{"formula": "Ni3Fe", "sg": "I4/mmm", "xc": "PET-OMat-S (machine-learned potential)", "C44 [GPa]": 134.1, "Poisson's ratio ν_H in the Hill approximation": 0.265, "longitudinal wave velocity of the polycrystalline aggregate [km s⁻¹]": 5.801, "transverse wave speed c_T in a polycrystalline solid [km s⁻¹]": 3.282, "θ_D from elastic constants [K]": 488.9, "expt.": "Ni3Fe (phase not stated): Debye temperature 400 K (calorimetric, approximate value, specific heat)"}
{"formula": "Mo4AlSiN2", "sg": "P-6m2", "xc": "PET-MAD-S 1.6 (machine-learned potential)", "remark": "doubtful: the cell is unstable against strain in DFT", "C44 [GPa]": 127.7, "Poisson's ratio ν_H in the Hill approximation": 0.249, "longitudinal wave velocity of the polycrystalline aggregate [km s⁻¹]": 6.988, "transverse wave speed c_T in a polycrystalline solid [km s⁻¹]": 4.037, "θ_D from elastic constants [K]": 577.0}
{"formula": "InSnTe", "sg": "R-3m", "xc": "rVV10", "C44 [GPa]": 8.93, "Poisson's ratio ν_H in the Hill approximation": 0.298}
{"formula": "SrPt2ZnAl", "sg": "I-4m2", "xc": "MACE-MPA-0 (machine-learned potential)", "C44 [GPa]": 33.30, "Poisson's ratio ν_H in the Hill approximation": 0.357, "longitudinal wave velocity of the polycrystalline aggregate [km s⁻¹]": 3.598, "transverse wave speed c_T in a polycrystalline solid [km s⁻¹]": 1.698, "θ_D from elastic constants [K]": 208.6}
{"formula": "PbO", "sg": "P4/nmm", "xc": "DFT-LDA", "C44 [GPa]": 5.56, "Poisson's ratio ν_H in the Hill approximation": 0.300}
{"formula": "K2NiCl5", "sg": "I4mm", "xc": "r²SCAN", "C44 [GPa]": 5.21, "largest local spin magnetic moment μ_spin [μB]": 0.856, "Poisson's ratio ν_H in the Hill approximation": 0.335, "longitudinal wave velocity of the polycrystalline aggregate [km s⁻¹]": 3.204, "transverse wave speed c_T in a polycrystalline solid [km s⁻¹]": 1.596, "θ_D from elastic constants [K]": 176.9}
{"formula": "CdSiH6", "sg": "R-3", "xc": "PET-MAD-S 1.6 (machine-learned potential)", "C44 [GPa]": 29.26, "Poisson's ratio ν_H in the Hill approximation": 0.119, "longitudinal wave velocity of the polycrystalline aggregate [km s⁻¹]": 4.105, "transverse wave speed c_T in a polycrystalline solid [km s⁻¹]": 2.699, "θ_D from elastic constants [K]": 403.8}